Computed values

rhombohedral SnAsTe₃ (R3m); r²SCAN+rVV10; volume: 30 Å³/atom
monoclinic LaMoO₄F (C2/m); r²SCAN shifted to the HSE06 gap; onset of direct absorption at 1 per μm: 5.57 eV; calculated onset above band gap: 0.25 eV; onset of direct absorption at 10 per μm: 5.82 eV; direct absorption at 589 nm: 0.00 per μm; efficiency of an ideal solar cell 0.5 μm thick by direct absorption: 0.0 %
triclinic C₁₂H₈N₂O₄ (P-1); HSE06+D3; longest distance from N to its first shell of neighbours: 1.338 Å
orthorhombic TiCl₂ (Fmm2), under biaxial strain of +1% in the (010) plane; PET-OMat-S+D3(BJ) (machine-learned potential); energy relative to the unstrained cell: 1.935 meV/atom; mean in-plane stress, positive in tension: 1.614 GPa
tetragonal Rh₃Ni (I4/mmm), neutral Rh vacancy (V_Rh) (site 1 of 2), supercell size: 32 atoms; HISS; density of states within about 0.4 eV of the Fermi level: 0.492 states/eV per atom; spin polarisation near the Fermi level: -22.60 %; largest spin moment on one atom: 1.383 μB
hexagonal ordered GaSe₀.₇₅S₀.₂₅ (P6₃mc); r²SCAN and r²SCAN+rVV10; static dielectric constant: 9
orthorhombic Pb₃TiO₆ (Cmc2₁); r²SCAN+rVV10 (remark: has imaginary modes; without LO-TO splitting); highest zone-center phonon frequency: 796 cm-1
monoclinic Sr₆Te₅Se (C2/m), calculated at 600 K; r²SCAN+rVV10; frequency below which heat is carried (50%): 47 cm-1; frequency below which heat is carried (90%): 88 cm-1
trigonal VMo₃Ga₂C₂ (P3m1); PBEsol (remark: without LO-TO splitting); highest zone-center phonon frequency: 670 cm-1
α1-Cr₂P₂O₇ (C2/c); r²SCAN+U; energy above hull: 39 meV/atom; density: 3.52 g/cm³
La4Bi2O9 (P1), holes; HSE06 + spin-orbit coupling; highest power factor over relaxation time (300 K): 7.4 ×10¹⁰ W/(m K² s); highest power factor over relaxation time (600 K): 12 ×10¹⁰ W/(m K² s); highest power factor over relaxation time (900 K): 14 ×10¹⁰ W/(m K² s)
Fe6Pd5Au (Immm); r²SCAN + spin-orbit coupling; spin magnetisation: 1.44 T
monoclinic K₆Fe₂O₅ (Cm); r²SCAN+U; electron density of states mass: 0.72 m_e; effective density of conduction states at 300 K: 1.5e+19 per cm³; distance to the next conduction band of its spin: 0.86 eV; hole density of states mass: 17 m_e; effective density of valence states at 300 K: 1.8e+21 per cm³; distance to the next valence band of its spin: 0.01 eV
monoclinic BeAs₂ (P2₁/c); r2SCAN; elastic constant (C44): 42.2 GPa; elastic constant (C55): 59.5 GPa; elastic constant (C66): 56.7 GPa; elastic constant (C15): -6.4 GPa; elastic constant (C25): 5.7 GPa; elastic constant (C35): 0.3 GPa
monoclinic Ca₂N₂Cl (C2/c); HSE06 (remark: doubtful: it includes the strain energy of another functional's geometry); formation energy: -1.2 eV/atom
T′-La₂CuO₄ (I4/mmm); HISS; density of states within about 0.2 eV of the Fermi level: 0.081 states/eV per atom
tetragonal AgGaGeSe₄ (I-4), electrons; HSE06 + spin-orbit coupling; Seebeck coefficient at 300 K (doping 1e+18 per cm³): -283 μV/K; Seebeck coefficient at 300 K (doping 1e+19 per cm³): -114 μV/K; Seebeck coefficient at 300 K (doping 1e+20 per cm³): -39 μV/K
trigonal TlCaLaBr₆ (P-31c); HSE06; calculated least direct gap: 4.75 eV; calculated band gap with spin-orbit coupling: 4.35 eV; calculated least direct gap with spin-orbit coupling: 4.38 eV
monoclinic SrCeH₅ (Cc); r2SCAN; bulk modulus: 51 GPa
triclinic C₁₄H₁₀O₁₀ (P-1); r²SCAN+rVV10; energy above hull: 151 meV/atom; cohesive energy: 5.32 eV/atom; density: 1.90 g/cm³
monoclinic Na₂CrHf₂S₆ (C2/m); r2SCAN; largest spin moment within a sphere: 3.35 μB
tetragonal Rh₂RuO₆ (P4₂/mnm); r2SCAN; bulk modulus: 267 GPa
tetragonal LiHgPS₄ (I-4); r2SCAN; density-of-states mass of the electrons: 0.52 mₑ; density-of-states mass of the holes: 1.76 mₑ; electrons' least distance to the next band, among the states near their edge: 0.81 eV; electron mass in the lightest direction: 0.49 mₑ; electron mass in the heaviest direction: 0.70 mₑ; distance from the electrons' edge to the other spin's: 0.00 eV
orthorhombic Ca₂SnO₄ (Imma), Sn on the Ca site (Sn_Ca), site at 0 0 0, multiplicity 4, Wyckoff letter a; r²SCAN with HSE06 band edges (remark: further charges may be stable); unpaired electrons (charge +2): 0.00; unpaired electrons (charge +1): 1
orthorhombic Ca₅Al₂ (Ibam); r2SCAN; permittivity at 633 nm (ε1): -6.6; permittivity at 633 nm (ε2): 14
rhombohedral Ni₄Sb₃Te₅ (R3); r²SCAN+rVV10; calculated band gap: 0.0 eV
orthorhombic Zr₃Rh₂Ir (Cmmm); r2SCAN; wavelength (dip in reflectance): 490 nm; reflectance (dip in reflectance): 33 %
monoclinic CuGaOS (P2₁/c), Cu on the Ga site (Cu_Ga); r²SCAN with HSE06 band edges (remark: further charges may be stable); unpaired electrons (charge 0): 2; unpaired electrons (charge -1): 1
Cs2PbCrBr6 (I4/mmm); r²SCAN+U+rVV10; net magnetic moment: 0.0 μB/atom
beta-NaFeO2-type LiGaS₂; vdW-DF2; formation energy: -1.2 eV/atom
triclinic ordered ZnAs₁.₂₅P₀.₇₅ (P1); TASK (remark: doubtful); hole mass (harmonic mean over directions): 0.593 m_e
tetragonal SrGa₂Si₂ (I4/mmm); r2SCAN; mean interband ε2 from 800 to 2500 nm: 14